{"compound": "La2Y2CBi2", "space_group": "I4/mmm, no. 139", "method": "r2SCAN+rVV10", "net spin moment (with spin-orbit coupling) [μB per formula unit]": 1.49}
{"compound": "NbTaO2N2", "space_group": "P21, no. 4", "method": "DFT-r2SCAN", "shear modulus [GPa]": 133, "Young's modulus [GPa]": 343}
{"compound": "PtCoTi4", "space_group": "P4/mmm, no. 123", "method": "DFT (LDA)", "density of states within about 0.2 eV of the Fermi level [states/eV per atom]": 0.839, "largest spin moment on one atom [μB]": 0.000, "spin polarisation near the Fermi level [%]": -1.77}
{"compound": "Ag3SiF7", "space_group": "Cm, no. 8", "system": "CB electrons", "method": "HSE06 with spin–orbit coupling", "Seebeck coefficient at 300 K (doping 1e+18 per cm³) [μV/K]": -430, "Seebeck coefficient at 300 K (doping 1e+19 per cm³) [μV/K]": -238, "Seebeck coefficient at 300 K (doping 1e+20 per cm³) [μV/K]": -82}
{"compound": "Ca2Ni3Cu", "space_group": "R-3m", "method": "DFT-r2SCAN", "plasma energy (a) [eV]": 3.5, "plasma energy (c) [eV]": 3.9}
{"compound": "Nb6FeRh", "space_group": "I4/mmm", "method": "DFT-r2SCAN", "states at the Fermi level per eV per atom of its element (Nb 4d)": 0.75, "states at the Fermi level per eV per atom of its element (Fe 3d)": 0.76, "states at the Fermi level per eV per atom of its element (Rh 4d)": 0.52}
{"compound": "ZnTa2O6 (zinc tantalate)", "space_group": "C2/m, no. 12", "method": "DFT-r2SCAN", "calculated least direct gap with spin-orbit coupling [eV]": 4.47, "lab value": "ZnTa2O6 (Pbcn): band gap 4.36 eV"}
{"compound": "WCuBa2O6", "space_group": "I4/mmm, no. 139", "method": "DFT-HSE06", "sizes of the largest moments within atomic spheres (Cu) [μB]": 0.78}
{"compound": "HfCrAgS4", "space_group": "P2/m, no. 10", "method": "DFT-r2SCAN", "shear modulus [GPa]": 21.8, "Young's modulus [GPa]": 58.2, "Poisson ratio": 0.34, "density [g/cm³]": 5.43, "hydrostatic bulk modulus [GPa]": 56.4, "universal anisotropy index": 5.1}
{"compound": "Zr6WTe2", "space_group": "P-62m", "method": "DFT-r2SCAN", "magnetisation [T]": 0.073, "spin polarisation at Fermi level [%]": 37}
{"compound": "C13H17NO3", "space_group": "Cc, no. 9", "method": "r2SCAN+rVV10", "mean Bader charge (C) [e]": 0.23, "mean Bader charge (H) [e]": 0.11, "mean Bader charge (O) [e]": -1.21, "mean Bader charge (N) [e]": -1.32}
{"compound": "SrAgSn2", "space_group": "Cmcm", "method": "DFT-r2SCAN", "mean interband ε2 from 800 to 2500 nm": 27}
{"compound": "Zn5S3Te2", "space_group": "C2", "method": "DFT-r2SCAN", "lowest optical phonon at the zone centre (negative if imaginary) [cm⁻¹]": 76.14}
{"compound": "K2Hg2Te2Se", "space_group": "C2/m", "method": "r2SCAN+rVV10 shifted to the HSE06 gap", "refractive index at long wavelengths": 2.80, "electronic permittivity": 7.82, "refractive index at 589 nm": 3.21, "birefringence at long wavelengths": 0.529, "birefringence at 589 nm": 0.928, "onset of direct absorption at 1 per μm [eV]": 1.40}
{"compound": "SrBa2As2O8", "space_group": "R-3m, no. 166", "method": "WC", "remark": "doubtful: it includes the strain energy of another functional's geometry", "formation energy [eV per atom]": -2.29}
{"compound": "In2Hf2N", "space_group": "R-3m, no. 166", "system": "P = 12 GPa", "method": "DFT-HSE06", "volume [Å³ per atom]": 17.2}